Sr3Ni2Ge4 (C2/m) by r²SCAN => G 38.1 GPa, Young's modulus 95.2 GPa, transverse contraction ratio 0.25, ρ_calc 5.34 g/cm³, hydrostatic bulk modulus 61.3 GPa, universal anisotropy 0.28
zincblende CdTe (F4̄3m, no. 216) by r²SCAN => G 14 GPa, Young's modulus 38 GPa [experiment: shear modulus 14.2 GPa, Young's modulus 38.4 GPa]
hexagonal Ta₂HfB₆ (P6/mmm, no. 191) by r²SCAN => G 225 GPa, Young's modulus 538 GPa, transverse contraction ratio 0.20, ρ_calc 12 g/cm³, hydrostatic bulk modulus 295 GPa, universal anisotropy 0.21
monoclinic PtLa₄TeSe₂ (P2/m, no. 10) by r2SCAN+rVV10 => G 30.1 GPa, Young's modulus 78.4 GPa, transverse contraction ratio 0.30, ρ_calc 7.25 g/cm³, hydrostatic bulk modulus 66.2 GPa, universal anisotropy 1.2
Hf3GaC2 (P63/mmc) by r²SCAN => G 130 GPa, Young's modulus 311 GPa
monoclinic GaScSi (C2/m, no. 12) by r²SCAN => G 59.0 GPa, Young's modulus 147 GPa, transverse contraction ratio 0.25, ρ_calc 4.67 g/cm³, hydrostatic bulk modulus 96.0 GPa, universal anisotropy 0.63
monoclinic LuSrLiS₃ (C2/m, no. 12) by r²SCAN => G 39.5 GPa, Young's modulus 97.5 GPa, transverse contraction ratio 0.23, ρ_calc 4.63 g/cm³, hydrostatic bulk modulus 60.8 GPa, universal anisotropy 0.08
tetragonal BiPd₆Ti (P4/mmm, no. 123) by r2SCAN+rVV10 => G 61 GPa, Young's modulus 163 GPa
cubic Sn₁₂Au₄La (Im3̄, no. 204) by r²SCAN => G 28.1 GPa, Young's modulus 74.6 GPa, transverse contraction ratio 0.33, ρ_calc 8.81 g/cm³, hydrostatic bulk modulus 72.7 GPa, universal anisotropy 0.13
orthorhombic RuY₂B₆ (Pbam, no. 55) by r²SCAN => G 189 GPa, Young's modulus 434 GPa, transverse contraction ratio 0.15, ρ_calc 5.92 g/cm³, hydrostatic bulk modulus 205 GPa, universal anisotropy 0.06
RbHC4O4Cl6 (C2/c) by r2SCAN+rVV10 => G 6.7 GPa, Young's modulus 17.4 GPa, transverse contraction ratio 0.30, ρ_calc 2.37 g/cm³, hydrostatic bulk modulus 14.2 GPa, universal anisotropy 1.6
cubic RuY (Pm3̄m, no. 221) by r²SCAN => G 50.3 GPa, Young's modulus 132 GPa, transverse contraction ratio 0.31, ρ_calc 8.09 g/cm³, hydrostatic bulk modulus 119 GPa, universal anisotropy 0.53
tetragonal Pd₅LaCaP₂ (P4/mmm, no. 123) by r²SCAN => G 48.4 GPa, Young's modulus 128 GPa, transverse contraction ratio 0.32, ρ_calc 8.23 g/cm³, hydrostatic bulk modulus 120 GPa, universal anisotropy 0.25
SrSO4 (P21/c) by r²SCAN => G 33.6 GPa, Young's modulus 86.3 GPa, transverse contraction ratio 0.28, ρ_calc 3.82 g/cm³, hydrostatic bulk modulus 65.2 GPa, universal anisotropy 0.59 [experiment: SrSO4 (celestine, Pnma): density 3.96 g/cm³; SrSO4 (celestite, Pnma): shear modulus 21.4 GPa (isotropic polycrystal average), Poisson's ratio 0.38 (isotropic polycrystal average), bulk modulus 82.5 GPa (isotropic polycrystal average)]
monoclinic UO₂(O₂)·4H₂O (C2/c, no. 15) by r2SCAN+rVV10 => G 12.9 GPa, Young's modulus 33.6 GPa, transverse contraction ratio 0.30, ρ_calc 3.90 g/cm³, hydrostatic bulk modulus 23.6 GPa, universal anisotropy 2.6 [experiment: density 3.64 g/cm³ (studtite, calculated from X-ray cell)]
CaIn2Bi5 (I4/mmm) by r2SCAN+rVV10 => G 9.4 GPa, Young's modulus 26.6 GPa, transverse contraction ratio 0.41, ρ_calc 9.25 g/cm³, hydrostatic bulk modulus 48.0 GPa, universal anisotropy 4.7
tetragonal In₂CuAgS₄ (I4̄2m, no. 121) by r²SCAN => G 21.0 GPa, Young's modulus 57.0 GPa, transverse contraction ratio 0.36, ρ_calc 4.82 g/cm³, hydrostatic bulk modulus 67.1 GPa, universal anisotropy 1.1
orthorhombic InSc₂N (Cmcm, no. 63) by r²SCAN => G 75 GPa, Young's modulus 182 GPa
triclinic PdSi₃P₂ (P1, no. 1) by r²SCAN => G 77.4 GPa, Young's modulus 190 GPa, transverse contraction ratio 0.23, ρ_calc 4.07 g/cm³, hydrostatic bulk modulus 116 GPa, universal anisotropy 0.89
orthorhombic BiCa₃As (Pmmn, no. 59) by r2SCAN+rVV10 => G 26.1 GPa, Young's modulus 64.7 GPa, transverse contraction ratio 0.24, ρ_calc 4.43 g/cm³, hydrostatic bulk modulus 40.7 GPa, universal anisotropy 0.33
orthorhombic HfY₃N₄ (Cmmm, no. 65) by r²SCAN => G 147 GPa, Young's modulus 353 GPa
orthorhombic TiBaOF₄ (Pbcm, no. 57) by r²SCAN => G 28.4 GPa, Young's modulus 73.7 GPa, transverse contraction ratio 0.30, ρ_calc 4.70 g/cm³, hydrostatic bulk modulus 56.7 GPa, universal anisotropy 0.89
monoclinic Mg₃Ba₂Si₄ (C2/m, no. 12) by r²SCAN => G 42.4 GPa, Young's modulus 101 GPa, transverse contraction ratio 0.18, ρ_calc 3.50 g/cm³, hydrostatic bulk modulus 53.1 GPa, universal anisotropy 0.14
monoclinic Ga₃ZnSc₃ (C2/m, no. 12) by r²SCAN => G 57.6 GPa, Young's modulus 142 GPa, transverse contraction ratio 0.23, ρ_calc 5.16 g/cm³, hydrostatic bulk modulus 87.0 GPa, universal anisotropy 0.15